Calculated properties

r2SCAN+rVV10 predicts that orthorhombic Sr11AlSb9 [Iba2] has a dNN(Al–Sb) of 2.78 angstrom, a nearest-neighbour Sb–Sb distance of 2.86 angstrom and a dNN(Sr–Sb) of 3.17 angstrom. r2SCAN+rVV10 gives the (01-15) surface of Re4As6Se3 [R3m] a surface energy per unit area of 1.31 J/m^2. r2SCAN+rVV10 predicts that the monoclinic C8H8Br2CoN2S2 (11-1) surface [C2/c] (H-terminated, with H and C beneath, from the bulk band edges) has a surface ionization potential of 5.85 eV. r2SCAN predicts that tetragonal DyCu2Ge2 [I4/mmm] has a density of 8.72 g/cm³, a ΔE vs. competing phases of -42 meV per atom and a N(EF) of 0.22 per eV per atom. r2SCAN gives a neutral terbium-site vacancy in monoclinic Tb2Ir2Si [C2/c] (Tb-rich chemical potentials) a defect formation energy of 2.86 eV. LDA gives the cubic RbK2P (110) surface [Fm-3m] (8.4 Å thick) (remark: doubtful) an electron work function of 2.78 eV. LDA predicts that tetragonal Si5GeSn4 [I-4m2] (2 GPa) has a volume of 24.1 A^3/atom. Boltzmann equation in PET-MAD, on a structure that the potential relaxed and DFT didn't gives orthorhombic MgSiN2 [Pna2_1] (temperature: 300) a mean LTC at 300 K (phonon Boltzmann equation, machine-learned force field) of 50.10 W m-1 K-1, a lattice thermal conductivity along the most conductive direction at 300 K from the Boltzmann transport equation with a machine-learned potential of 51.47 W m-1 K-1, a phonon thermal conductivity κph in the direction where it is lowest, from the Boltzmann equation with an ML potential at 300 K of 47.61 W m-1 K-1, a ratio of κL along the most conductive direction to that along the least conductive at 300 K (Boltzmann transport, ML interatomic potential) of 1.08, a direction-averaged LTC in the isotopically pure limit at 300 K (MLP-based phonon BTE) of 52.28 W m-1 K-1 and a mean ratio of phonon linewidth to phonon frequency at 300 K from the Boltzmann equation with MLIP force constants of 0.45 %. r2SCAN predicts that scheelite-type RbReO4 has an occupation n_4p per Rb atom of 6.0, a centroid of the occupied Rb 4p PDOS (E_VBM = 0) of -7.38 eV, an occupation n_5d per Re atom of 3.9, a centroid of the occupied Re 5d PDOS (E_VBM = 0) of -3.75 eV, an occupation n_2p per O atom of 4.7 and a centroid of the occupied O 2p PDOS (E_VBM = 0) of -1.58 eV. r2SCAN with HSE06 band edges gives silicon at the phosphorus position in monoclinic Ca5P8 [C2/m] (on the 4i (0.45, 0, 0.34) site) (remark: further charges may be stable) a (+1/-1) defect level above the top of the valence band of 0.17 eV and a (+1/-1) defect level below the bottom of the conduction band of 1.71 eV. r2SCAN gives tetragonal CaNiRuGe2 [I-4m2] an imaginary part of the dielectric constant due to interband transitions at 0.5 eV of 31, an imaginary part of the dielectric constant due to interband transitions at 0.75 eV of 24, an imaginary part of the dielectric constant due to interband transitions at 1 eV of 20, an imaginary part of the dielectric constant due to interband transitions at 1.25 eV of 23, an imaginary part of the dielectric constant due to interband transitions at 1.5 eV of 23 and an imaginary part of the dielectric constant due to interband transitions at 2 eV of 14. r2SCAN predicts that tetragonal La2CoRuGe2 [P-4m2] has a modulus of rigidity of 37.3 GPa, an elastic modulus (E) of 94.2 GPa, a ν of 0.26, a density of 7.57 g/cm³, an inverse volume compressibility of 61.7 GPa and a universal elastic anisotropy (AU) of 1.8. r2SCAN+rVV10 predicts that monoclinic Ag2HgSnSe2S2 [C2] has an elastic tensor component C44 of 17.3 GPa, an elastic tensor component C55 of 11.2 GPa, an elastic tensor component C66 of 18.5 GPa, an elastic tensor component C15 of -4.3 GPa, an elastic tensor component C25 of -0.7 GPa and an elastic tensor component C35 of 5.4 GPa. r2SCAN+U shifted to the HSE06 gap predicts that LiAc2MoO6 [P21/c] has a refractive index in the long-wavelength limit of 2.25, an ε∞ of 5.08, a n at 589 nm of 2.05, a birefringence Δn at long wavelengths of 0.046, a double refraction for 589 nm light of 0.275 and a direct optical absorption onset E_onset at 1 μm⁻¹ of 1.75 eV. r2SCAN predicts that orthorhombic LaAuGa [Imm2] has a volume-normalised absorption cross-section of a small spherical particle in water over 400–700 nm of 17 μm²/μm³ and a volume-normalised absorption cross-section of a small spherical particle in water over 700–1350 nm of 5.1 μm²/μm³. r2SCAN+rVV10 predicts that P63/mmc Zr(10-11) on P63/mmc MnSb(10-10) has a work of separation per unit area of 2.62 J/m^2, a shortest interfacial contact distance of 2.80 angstrom and a contact potential across the interface of -0.873 eV. r2SCAN predicts that hexagonal WOs3 [P6_3/mmc] has an imaginary part of the dielectric constant due to interband transitions at 0.5 eV of 84, an imaginary part of the dielectric constant due to interband transitions at 0.75 eV of 39, an imaginary part of the dielectric constant due to interband transitions at 1 eV of 31, an imaginary part of the dielectric constant due to interband transitions at 1.25 eV of 35, an imaginary part of the dielectric constant due to interband transitions at 1.5 eV of 25 and an imaginary part of the dielectric constant due to interband transitions at 2 eV of 19. r2SCAN gives CuInGeTe3Se [P1] a volume of 29.8 A^3/atom. r2SCAN+rVV10 with HSE06 band edges gives F vacancy in C20H10BF2N3S4 [P-1] (site 2i at 0.4 0.78 0.13, in equilibrium with the phases into which the crystal would decompose) a formation energy at the VBM for charge state 0 of 1.37 eV. r2SCAN predicts that TmNi2Al3 [P6/mmm] has a modulus of rigidity of 81.5 GPa, an elastic modulus (E) of 202 GPa, a ν of 0.24, a density of 6.62 g/cm³, an inverse volume compressibility of 127 GPa and a universal elastic anisotropy (AU) of 0.05. r2SCAN shifted to the HSE06 gap predicts that triclinic Rb2Cr2O7 [P-1] has a refractive index n at 54° from [010] (λ = 589 nm) of 1.86, a n(589 nm) nearly ⊥ ab of 1.93 and a refractive index at 589 nm for light polarized at 34° to a of 1.99. PBEsol predicts that cubic CaO2 [Pa-3] has a volume of 13.1 A^3/atom. HISS gives VMnAl2 [F-43m] (-3% uniaxial strain along [110], other dimensions held) (remark: doubtful: the gap is so narrow that the bands may be crossed or inverted) a calculated smallest direct gap of 0.613 eV. r2SCAN+rVV10 gives trigonal CsCaErBr6 [P312] an E_f of -2.18 eV per atom.